CsNa₂AsSe₄ (I-42m, no. 121) by RS-DDH → theoretical minimum direct band gap 2.711 eV
Sr₂AgGa₄Sn₃ (P-4m2, no. 115) by r2SCAN → Sn 5s electron count per atom (filled states) 1.3, centre of gravity of the occupied Sn 5s states with respect to the Fermi energy -7.93 eV, Sn 5p electron count per atom (filled states) 2.9, centre of gravity of the occupied Sn 5p states with respect to the Fermi energy -3.51 eV